First-principles data

Within r2SCAN, a neutral hydrogen interstitial defect in monoclinic HgZn₄Se₂Te₃ (Cm, no. 8) (periodic cell with 30 atoms) is found to have a largest shift of a host atom of 0.267 Å.

A neutral carbon interstitial defect in orthorhombic ScRh₄Ga₃ (Pmmm, no. 47) (periodic cell with 32 atoms) was studied in r2SCAN, where its largest shift of a host atom equals 0.424 Å.

Within r²SCAN+D3(BJ), a neutral fluorine interstitial defect in orthorhombic Zr₂WMoS₈ (Pmm2, no. 25) (periodic cell with 24 atoms) (remark: doubtful: the cell, or its vacuum, may be too small for this result) is found to have a largest shift of a host atom of 0.751 Å.

A neutral hydrogen interstitial defect in tetragonal ScIrAu₂ (P4/mmm, no. 123) (periodic cell with 32 atoms) was studied in r2SCAN, where its largest shift of a host atom equals 0.125 Å.